Simulation summary

Within GGA-PBE, CsLi2GdI6 (space group R-3, no. 148) is found to have a density ρ of 3.77 g/cc, a decomposition energy ΔE_d (compound minus competing phases) of 14 meV per atom and a cohesive energy of 2.94 eV/atom.
zinc-blende carborundum (-2% [001] uniaxial strain) was studied in GW (G0W0@LDA), where its theoretical direct band gap equals 5.657 eV. Measurements on unstrained SiC (cubic, F-43m) find a smallest direct gap of 6.0 eV (300 K).
Within r²SCAN, SrPtIn2 (space group Cmcm) is found to have a lowest of the three principal plasma energies of 3.42 eV, a solar absorptance of a flat surface of 42 %, a plasmonic figure of merit −ε′/ε″ at 633 nm of 0.08 and an optical reflectivity at a wavelength of 633 nm of 51 %.
Li8Al4As (space group R3m, no. 160) was studied in GGA-PBE, where its density ρ equals 1.81 g/cc, its cohesive energy equals 2.58 eV/atom and its DOS(E_F) equals 0.13 per eV per atom.
Within r²SCAN, Li5DyS4 (space group R-3m, no. 166) is found to have a density ρ of 2.99 g/cc and a decomposition energy ΔE_d (compound minus competing phases) of 46 meV per atom.
Within r2SCAN+U, perovskite CaMoO3 is found to have a highest magnetic moment on any atom of 1.05 μB, a volume magnetization μ_0M of 0.00 T and a min(E_non-FM) − E_FM of -39 meV per magnetic atom.
RbHgF3 (space group Cmce, no. 64) was studied in r²SCAN, where its density ρ equals 5.65 g/cc and its cohesive energy equals 2.89 eV/atom.
Within r2SCAN+rVV10, Li3BN2 (lithium boronitride) (space group C2/c, no. 15) is found to have a density ρ of 1.80 g/cc, a decomposition energy ΔE_d (compound minus competing phases) of 18 meV per atom and a cohesive energy of 4.42 eV/atom. In the lab, Li3BN2 (α, tetragonal, P42212) shows a density of 1.75 g/cm³ (experimental density).
Within r²SCAN, K2Be(CN2)2 (space group I-42d, no. 122) is found to have an atomic volume of 15.1 Å3/atom.
Within GGA-PBEsol, ordered Mg0.5Cd0.5S0.5Se0.5 (space group R3m, no. 160) is found to have a static k value of 8.4.
Within r2SCAN+rVV10, Li2MgI4 (space group I-42m, no. 121) is found to have an atomic volume of 35.5 Å3/atom.
Within r2SCAN+U, SrNi2(PO4)2·2H2O (space group C2/m, no. 12) is found to have a density ρ of 3.95 g/cc.
Within r²SCAN, Rh2Al2Si (space group P-3m1, no. 164) is found to have a magnetic moment of 0.00 Bohr magnetons per atom.
Within HSE06@PBE, the ordered Ge0.25Si0.75(11-20) surface (space group R3m, no. 160) (H-passivated thin film, t = 11.6 Å) is found to have a theoretical VBM–CBM gap of 1.55 eV.
Within r2SCAN+rVV10, LiMnSb (space group F-43m, no. 216) is found to have an atomic volume of 22.1 Å3/atom.
RuP3 (space group P-1, no. 2) was studied in r²SCAN, where its enthalpy of formation equals -0.61 eV/atom.